Calculated properties

1. Ti12SnSb3 (Pmmm): r2SCAN elastic constant (C44) 54.7 GPa, elastic constant (C55) 54.8 GPa, elastic constant (C66) 53.7 GPa
2. NpAsSe (P2_1/m): r2SCAN elastic constant (C44) 42.1 GPa, elastic constant (C55) 44.5 GPa, elastic constant (C66) 78.3 GPa, elastic constant (C15) 0.5 GPa, elastic constant (C25) -2.3 GPa, elastic constant (C35) -2.1 GPa
3. Sr3Zn4Si4 (Immm): r2SCAN elastic constant (C44) 43.2 GPa, elastic constant (C55) 61.6 GPa, elastic constant (C66) 41.3 GPa
4. Y2RhGeSi (C2/m): r2SCAN elastic constant (C44) 73.3 GPa, elastic constant (C55) 60.3 GPa, elastic constant (C66) 82.3 GPa, elastic constant (C15) -6.3 GPa, elastic constant (C25) -0.2 GPa, elastic constant (C35) 4.2 GPa
5. Sr3Mg2 (P4/mmm): r2SCAN elastic constant (C11) 26.4 GPa, elastic constant (C12) 13.6 GPa, elastic constant (C13) 13.3 GPa, elastic constant (C33) 25.5 GPa, elastic constant (C44) 15.5 GPa, elastic constant (C66) 16.5 GPa
6. HfZrAl2 (P4/mmm): r2SCAN elastic constant (C11) 179 GPa, elastic constant (C12) 86.2 GPa, elastic constant (C13) 82.5 GPa, elastic constant (C33) 160 GPa, elastic constant (C44) 107 GPa, elastic constant (C66) 53.4 GPa
7. Cu2ZrAl (P6_3/mmc): r2SCAN elastic constant (C11) 245 GPa, elastic constant (C12) 91.1 GPa, elastic constant (C13) 84.8 GPa, elastic constant (C33) 241 GPa, elastic constant (C44) 73.8 GPa
8. Ba3Rh2MoO9 (P6_3/mmc): r2SCAN elastic constant (C11) 234 GPa, elastic constant (C12) 93.8 GPa, elastic constant (C13) 99.0 GPa, elastic constant (C33) 250 GPa, elastic constant (C44) 51.9 GPa